Calculated properties

r²SCAN with HSE06 band edges predicts that Cr3Si on GaN(0001) (remark: this method failed its lab check) has an n-type Schottky barrier height of 1.03 eV and a p-type Schottky barrier height of 2.13 eV.

r²SCAN+rVV10 with HSE06 band edges predicts that trigonal Ta2C (0001)/cubic BP (111)A, lattice match 3 (remark: this method failed a lab check: a barrier's change between two metals on one substrate) has an n-type Schottky barrier height of 0.379 eV and a p-type Schottky barrier height of 1.57 eV.